DFT results

formula & space group & system & functional & E_vac − E_F [eV] \\
\hline
La8SnBi5 & I-4 & (110) surface, ending in half a plane of Bi over La & r2SCAN+rVV10 & 3.3 \\
Pd8Ag & - & (100) film, about 8 Å thick ({110} on the underlying cubic axes), with Co for the outermost Pd & DFT (LDA) & 4.2 \\
VNi2Ge & - & (010) film, about 8 Å thick (on the ordered crystal's own axes), with Pt for the outermost Ni & hybrid DFT (HSE06) & 4.8 \\
ordered Sr0.5Ca2.5Mg2 & P4/mmm, tetragonal & (110) face, 11.1 Å film & r2SCAN+SOC & 3.0 \\